First-principles data

r2SCAN with HSE06 band edges predicts that S$_{Zn}$ in ordered Cd$_{0.25}$Zn$_{0.75}$S (P$\bar{4}$3m, No. 215) has a number of unpaired electrons in the +2 charge state of 0.00, a number of unpaired electrons in the +1 charge state of 1, a number of unpaired electrons in the 0 charge state of 0.00, a number of unpaired electrons in the -1 charge state of 1 and a number of unpaired electrons in the -2 charge state of 0.00.

r2SCAN with HSE06 band edges predicts that Co on Bi's site in BaBi2O6 (P-31m) (remark: further charges may be stable) has a number of unpaired electrons in the +1 charge state of 3, a number of unpaired electrons in the 0 charge state of 2 and a number of unpaired electrons in the -1 charge state of 1.

r2SCAN with HSE06 band edges predicts that O vacancy in ZnWO4 (P2/c) (site 4g at 0.28 0.39 0.06) (remark: further charges may be stable) has a number of unpaired electrons in the +2 charge state of 0.00, a number of unpaired electrons in the +1 charge state of 1, a number of unpaired electrons in the 0 charge state of 0.00, a number of unpaired electrons in the -1 charge state of 1 and a number of unpaired electrons in the -2 charge state of 0.00.

r2SCAN with HSE06 band edges gives O$_{i}$ in β-lithium phosphate (Pmn2$_{1}$, No. 31) a number of unpaired electrons in the +1 charge state of 1, a number of unpaired electrons in the 0 charge state of 0.00, a number of unpaired electrons in the -1 charge state of 1 and a number of unpaired electrons in the -2 charge state of 0.00.

r2SCAN with HSE06 band edges gives Ag$_{i}$ in triclinic silver dimolybdate (remark: further charges may be stable) a number of unpaired electrons in the +1 charge state of 0.00 and a number of unpaired electrons in the 0 charge state of 1.

r2SCAN with HSE06 band edges predicts that vanadium on the Zn site in ZnSc$_{2}$S$_{4}$ thiospinel (remark: further charges may be stable) has a number of unpaired electrons in the +3 charge state of 0.00, a number of unpaired electrons in the +2 charge state of 1, a number of unpaired electrons in the +1 charge state of 2 and a number of unpaired electrons in the 0 charge state of 3.

r2SCAN with HSE06 band edges predicts that V$_{N}$ in orthorhombic magnesium silicon nitride (Pna2$_{1}$, No. 33) (4a site at (0.11, 0.16, 0.42)) has a number of unpaired electrons in the +3 charge state of 0.00, a number of unpaired electrons in the +2 charge state of 1, a number of unpaired electrons in the +1 charge state of 0.00, a number of unpaired electrons in the 0 charge state of 1, a number of unpaired electrons in the -1 charge state of 0.00 and a number of unpaired electrons in the -2 charge state of 1.

r2SCAN with HSE06 band edges gives Ta$_{Ag}$ in Ag$_{2}$Ta$_{4}$O$_{11}$ (R$\bar{3}$c, No. 167) (remark: further charges may be stable) a number of unpaired electrons in the +4 charge state of 0.00, a number of unpaired electrons in the +3 charge state of 1 and a number of unpaired electrons in the +2 charge state of 0.00.

r2SCAN with HSE06 band edges predicts that Al on Mg's site in AgMgInF6 (P42nm) (remark: further charges may be stable) has a number of unpaired electrons in the +1 charge state of 0.00 and a number of unpaired electrons in the 0 charge state of 1.

r2SCAN with HSE06 band edges predicts that Ge vacancy in BaGe2O5 (Cmce) (site 8f at 0 -0.0 0.36) has a number of unpaired electrons in the +2 charge state of 0.00, a number of unpaired electrons in the +1 charge state of 1, a number of unpaired electrons in the 0 charge state of 0.00, a number of unpaired electrons in the -1 charge state of 1, a number of unpaired electrons in the -2 charge state of 0.00 and a number of unpaired electrons in the -3 charge state of 1.

r2SCAN+rVV10 with HSE06 band edges predicts that F$_{Se}$ in ordered MoSe$_{0.5}$S$_{1.5}$ (P3m1, No. 156) (remark: further charges may be stable) has a number of unpaired electrons in the +1 charge state of 0.00 and a number of unpaired electrons in the 0 charge state of 1.

r2SCAN+rVV10 with HSE06 band edges gives V$_{Ga}$ in ordered AgGaTe$_{0.5}$Se$_{1.5}$ (C2, No. 5) (remark: further charges may be stable) a number of unpaired electrons in the +2 charge state of 1, a number of unpaired electrons in the 0 charge state of 1, a number of unpaired electrons in the -1 charge state of 2, a number of unpaired electrons in the -2 charge state of 1 and a number of unpaired electrons in the -3 charge state of 0.00.

r2SCAN with HSE06 band edges predicts that La$_{Ca}$ in Ca$_{6}$HfO$_{8}$ (Fm$\bar{3}$m, No. 225) (remark: further charges may be stable) has a number of unpaired electrons in the +1 charge state of 0.00 and a number of unpaired electrons in the 0 charge state of 1.

r2SCAN with HSE06 band edges gives Ga$_{Sc}$ in Sc$_{3}$GaO$_{6}$ (R$\bar{3}$, No. 148) (remark: further charges may be stable) a number of unpaired electrons in the +2 charge state of 0.00, a number of unpaired electrons in the +1 charge state of 1 and a number of unpaired electrons in the 0 charge state of 0.00.

r2SCAN with HSE06 band edges gives N on O's site in UO2Cl2 (Pnma) (site 4c at 0.33 0.25 0.29) (remark: further charges may be stable) a number of unpaired electrons in the +3 charge state of 0.00, a number of unpaired electrons in the +2 charge state of 1, a number of unpaired electrons in the 0 charge state of 1 and a number of unpaired electrons in the -1 charge state of 0.00.

r2SCAN+rVV10 with HSE06 band edges predicts that H$_{i}$ in molybdenum disulphide (MoS$_{2}$) (P6$_{3}$/mmc, No. 194) (remark: The perfect crystal gains by a distortion that a defect or a carrier set off in another calculation, so it is probably unstable at 0 K, and these numbers are for the undistorted form) has a number of unpaired electrons in the +1 charge state of 0.00, a number of unpaired electrons in the 0 charge state of 1 and a number of unpaired electrons in the -1 charge state of 0.00.